compound & theory & remark & result \\
\hline
orthorhombic Ti$_3$B$_4$(001)/sillenite Bi$_{12}$SiO$_{20}$(100) stack & r2SCAN+rVV10 & this method failed a lab check: work of separation & work of separation 2.95 J/m² \\
I4/mmm Gd2BiO2(001) on Pnma SrTa2O6(100) & r2SCAN+rVV10 & this method failed a lab check: work of separation & work of separation 1.60 J/m² \\
tetragonal KN$_3$(100)/cubic Ge(111) stack & r2SCAN+rVV10 & - & work of separation 0.507 J/m²; shortest distance across 2.17 Å; interface dipole -2.15 eV \\
P2/c InNbO4(010) on P63mc ZnO(10-10) & r2SCAN+rVV10 & - & work of separation 1.86 J/m²; shortest distance across 1.98 Å; interface dipole -0.179 eV \\